titanium vanadium silicide (Ti$_2$VSi$_3$) (Amm2, orthorhombic), at a pressure of 12 GPa
functional: r2SCAN+D3(BJ)-ATM
V/N: 12.8 Å³ per atom

barium magnesium silicide (BaMg$_2$Si$_2$) (P2$_1$/m, monoclinic)
functional: DFT (r2SCAN)
theoretical band gap E$_g$: 0.00 eV

Sr-Ca-Ni compound SrCa$_7$Ni$_4$ (P1, triclinic), under biaxial strain of +3% in the (100) plane
functional: DFT (r2SCAN)
V/N: 31.1 Å³ per atom

Nb-Cu compound NbCu (P2/m, monoclinic)
functional: hybrid DFT (HSE06)
V/N: 14.9 Å³ per atom

lead magnesium zinc selenide (Pb$_2$MgZnSe$_4$) (Pmmm, orthorhombic)
functional: DFT (PBEsol)
formation energy per atom: -0.54 eV atom⁻¹

Rb2GeTe3O12 (R-3m)
functional: r2SCAN shifted to the HSE06 gap
direct optical absorption onset E$_{onset}$ at 1 μm⁻¹: 3.53 eV
theoretical absorption onset relative to the band gap: 0.95 eV
direct optical absorption onset E$_{onset}$ at 10 μm⁻¹: 4.55 eV
direct optical absorption coefficient α at λ = 589 nm: 0.00 per μm
limiting efficiency of a 0.5-micrometre-thick solar cell based on the direct absorption spectrum: 0.9 %

LiCrHfS4 (Imma)
functional: DFT (r2SCAN)
m*$_h$,a: 1.8 m0
effective hole mass along the crystallographic c axis: 2.4 m0
hole effective mass along [010]: 2.4 m0

Mg-Mn-Au compound Mg$_3$MnAu$_6$ (P2$_1$/m, monoclinic)
functional: DFT (r2SCAN)
Mn 3d PDOS per atom integrated over occupied states: 5.5
centre of gravity of the occupied Mn 3d states with respect to the Fermi energy: -3.54 eV
Au 5d PDOS per atom integrated over occupied states: 9.8
centre of gravity of the occupied Au 5d states with respect to the Fermi energy: -4.87 eV

barium iron platinum oxide (Ba$_3$Fe$_2$PtO$_9$) (P6$_3$mc, hexagonal)
functional: r2SCAN+U
conduction-band effective mass: 2.50 m0

samarium rhodium silicide (SmRhSi$_3$) (I4mm, tetragonal), (101) face, outermost layer half a plane of Sm, subsurface Si
functional: DFT (r2SCAN)
average surface energy: 1.41 J/m^2
average isotropic surface stress (positive = tensile): 1.6 N/m

potassium thallium hafnium telluride (KTlHfTe$_3$) (P2$_1$/m, monoclinic)
functional: r2SCAN+rVV10
K 3p PDOS per atom integrated over occupied states: 6.0
occupied K 3p band center relative to the valence band maximum: -14.42 eV
Tl 6s PDOS per atom integrated over occupied states: 1.9
occupied Tl 6s band center relative to the valence band maximum: -5.09 eV
Tl 6p PDOS per atom integrated over occupied states: 1.1
Hf 5d PDOS per atom integrated over occupied states: 2.7

copper manganese chromium oxide (CuMn$_2$CrO$_6$) (P1, triclinic), for T = 600 K
functional: r2SCAN+U
κ$_L$ along a: 6.0 W/m·K
lattice thermal conductivity κ$_l$ in the b direction: 5.9 W/m·K
κ$_L$ along c: 6.0 W/m·K